## CGe7 (P3m1)
DFT-PBEsol results
unit-cell volume (8 atoms): 160.4 Å³

## Zn6Se2STe3 (P31m)
r2SCAN+SOC results
unit-cell volume (Z = 1): 300.8 Å³
volume per atom: 25.06 Å³